DFT results

Compound; Symmetry; Method; Result
Ba2Pd4GaSn3; P-4m2, #115; r2SCAN meta-GGA; "partial DOS of Ba 5d states at EF per eV and Ba atom 0.67; partial DOS of Pd 4d states at EF per eV and Pd atom 0.29; partial DOS of Ga 4s states at EF per eV and Ga atom 0.058; partial DOS of Ga 4p states at EF per eV and Ga atom 0.85; partial DOS of Sn 5s states at EF per eV and Sn atom 0.056; partial DOS of Sn 5p states at EF per eV and Sn atom 0.80"
Zr3Ru4Zn; R-3m; r2SCAN meta-GGA; "partial DOS of Zr 4d states at EF per eV and Zr atom 0.24; partial DOS of Ru 4d states at EF per eV and Ru atom 0.35; partial DOS of Zn 3d states at EF per eV and Zn atom 0.014"
LaCoAsN; P4/nmm, #129; r2SCAN meta-GGA; "partial DOS of La 5d states at EF per eV and La atom 0.34; partial DOS of La 4f states at EF per eV and La atom 0.078; partial DOS of Co 3d states at EF per eV and Co atom 0.74; partial DOS of As 4s states at EF per eV and As atom 0.025; partial DOS of As 4p states at EF per eV and As atom 0.18; partial DOS of N 2p states at EF per eV and N atom 0.097"
Ru6ZnGa5; Cmmm; r2SCAN meta-GGA; "partial DOS of Ru 4d states at EF per eV and Ru atom 1.39; partial DOS of Zn 3d states at EF per eV and Zn atom 0.061; partial DOS of Ga 4s states at EF per eV and Ga atom 0.012; partial DOS of Ga 4p states at EF per eV and Ga atom 0.14"
ScNi4Ga; F-43m, #216; r2SCAN meta-GGA; "partial DOS of Sc 3d states at EF per eV and Sc atom 0.32; partial DOS of Ni 3d states at EF per eV and Ni atom 0.77; partial DOS of Ga 4s states at EF per eV and Ga atom 0.053; partial DOS of Ga 4p states at EF per eV and Ga atom 0.45"
MnCoGe; P-62m, #189; r2SCAN meta-GGA; "partial DOS of Mn 3d states at EF per eV and Mn atom 0.24; partial DOS of Co 3d states at EF per eV and Co atom 0.21; partial DOS of Ge 4s states at EF per eV and Ge atom 0.049; partial DOS of Ge 4p states at EF per eV and Ge atom 0.24"
Mn12P5; I4/m, #87; r2SCAN meta-GGA; "partial DOS of Mn 3d states at EF per eV and Mn atom 0.46; partial DOS of P 3p states at EF per eV and P atom 0.10"
pentacopper silicide; Cmmm, #65; r2SCAN meta-GGA; "partial DOS of Cu 3d states at EF per eV and Cu atom 0.11; partial DOS of Si 3p states at EF per eV and Si atom 0.54"
Mg2Pd2Au; C2/m, #12; r2SCAN meta-GGA; "partial DOS of Pd 4d states at EF per eV and Pd atom 0.20; partial DOS of Au 5d states at EF per eV and Au atom 0.063"
Cr3CP; Cmcm, #63; r2SCAN meta-GGA; "partial DOS of Cr 3d states at EF per eV and Cr atom 0.33; partial DOS of C 2p states at EF per eV and C atom 0.053; partial DOS of P 3p states at EF per eV and P atom 0.054"
Pt5TlAs; P4/mmm, #123; r2SCAN meta-GGA; "partial DOS of Pt 5d states at EF per eV and Pt atom 0.15; partial DOS of Tl 6s states at EF per eV and Tl atom 0.046; partial DOS of Tl 6p states at EF per eV and Tl atom 0.11; partial DOS of As 4s states at EF per eV and As atom 0.034; partial DOS of As 4p states at EF per eV and As atom 0.085"
MgMnGa2; P4/mmm, #123; r2SCAN meta-GGA; "partial DOS of Mn 3d states at EF per eV and Mn atom 0.37; partial DOS of Ga 4s states at EF per eV and Ga atom 0.046; partial DOS of Ga 4p states at EF per eV and Ga atom 0.21"
Ba4Pd2O; I4/mmm, #139; r2SCAN meta-GGA; "partial DOS of Ba 5d states at EF per eV and Ba atom 0.70; partial DOS of Pd 4d states at EF per eV and Pd atom 0.11; partial DOS of O 2p states at EF per eV and O atom 0.047"
LuAu3; Pmmn, #59; r2SCAN meta-GGA; "partial DOS of Lu 5d states at EF per eV and Lu atom 0.56; partial DOS of Lu 4f states at EF per eV and Lu atom 0.001; partial DOS of Au 5d states at EF per eV and Au atom 0.059"
Ti4AlAsN2; P-6m2, #187; r2SCAN meta-GGA; "partial DOS of Ti 3d states at EF per eV and Ti atom 0.75; partial DOS of Al 3p states at EF per eV and Al atom 0.16; partial DOS of As 4s states at EF per eV and As atom 0.002; partial DOS of As 4p states at EF per eV and As atom 0.12; partial DOS of N 2p states at EF per eV and N atom 0.034"
Mg4Pt2GeSi; P-6m2; r2SCAN meta-GGA; "partial DOS of Pt 5d states at EF per eV and Pt atom 0.13; partial DOS of Ge 4s states at EF per eV and Ge atom 0.044; partial DOS of Ge 4p states at EF per eV and Ge atom 0.33; partial DOS of Si 3p states at EF per eV and Si atom 0.36"